Calculated properties

| Compound | Symmetry | Functional | Result |
|---|---|---|---|
| hexagonal GaRhZr | P-62m | r²SCAN | energy above hull 0.0 meV/atom; cohesive energy 5.55 eV/atom; states at Fermi level 0.59 per eV per atom; unenhanced Sommerfeld coefficient 4.17 mJ/(mol K²); density 8.65 g/cm³ |
| hexagonal H10NiSn2Zr6 | P-62c | r²SCAN | energy above hull 102 meV/atom; cohesive energy 4.13 eV/atom; states at Fermi level 0.41 per eV per atom; unenhanced Sommerfeld coefficient 18.2 mJ/(mol K²); density 6.75 g/cm³; formation energy with spin-orbit coupling -0.517 eV/atom |